Computed values

Q: What does r²SCAN, harmonic, at constant volume give for NiSi2 (Fm-3m)?
A: The harmonic heat capacity at 298 K by r2SCAN is 63.6 J/(mol K).

Task: estimate the r²SCAN+rVV10, harmonic, at constant volume result for Li2SrSiTe4 (I-42m).
Answer: harmonic heat capacity at 298 K by r2SCAN 184.8 J/(mol K)

Task: estimate the r²SCAN+rVV10, harmonic, at constant volume result for K3BiTe3 (P213).
Answer: harmonic heat capacity at 298 K by r2SCAN 171.5 J/(mol K)

Task: estimate the r²SCAN, harmonic, at constant volume result for Ti4SiN3 (P63/mmc) (element: Si).
Answer: harmonic heat capacity at 298 K by r2SCAN 152.0 J/(mol K)

Q: What does r²SCAN, harmonic, at constant volume give for WOsB2 (P-6m2)?
A: The harmonic heat capacity at 298 K by r2SCAN is 72.8 J/(mol K).

Task: estimate the r²SCAN, harmonic, at constant volume result for NiGe2 (Cmce).
Answer: harmonic heat capacity at 298 K by r2SCAN 70.8 J/(mol K)

Task: estimate the r²SCAN, harmonic, at constant volume result for Y2Pd5Au5 (C2/m).
Answer: harmonic heat capacity at 298 K by r2SCAN 292 J/(mol K)

Q: What does r²SCAN, harmonic, at constant volume give for La3YO6 (R-3)?
A: The harmonic heat capacity at 298 K by r2SCAN is 213 J/(mol K).

Q: What does r²SCAN, harmonic, at constant volume give for TiMnH4 (P4/mmm)?
A: The harmonic heat capacity at 298 K by r2SCAN is 59.4 J/(mol K).

Q: What does r²SCAN+rVV10, harmonic, at constant volume give for ScMgAl2 (P4/mmm)?
A: The harmonic heat capacity at 298 K by r2SCAN is 89.6 J/(mol K).

Q: What does r²SCAN+rVV10, harmonic, at constant volume give for Ag2ZnIn2S5 (C2221)?
A: The harmonic heat capacity at 298 K by r2SCAN is 229 J/(mol K).

Task: estimate the r²SCAN, harmonic, at constant volume result for ordered Na0.2Li0.8F (R-3m).
Answer: harmonic heat capacity at 298 K by r2SCAN 41.2 J/(mol K)

Q: What does r²SCAN+rVV10, harmonic, at constant volume give for ordered Cs0.5Rb0.5Hf2Zr2N5 (P2/m)?
A: The harmonic heat capacity at 298 K by r2SCAN is 198 J/(mol K).

Q: What does r²SCAN, harmonic, at constant volume give for silver indium sulfide (AgInS2) (Pna21)?
A: The harmonic heat capacity at 298 K by r2SCAN is 92.4 J/(mol K).

Task: estimate the r²SCAN, harmonic, at constant volume result for CdSnSbP (Cc).
Answer: harmonic heat capacity at 298 K by r2SCAN 94.0 J/(mol K)

Q: What does r²SCAN+rVV10, harmonic, at constant volume give for tantalum tetratelluride (TaTe4) (P4/ncc)?
A: The harmonic heat capacity at 298 K by r2SCAN is 121.0 J/(mol K).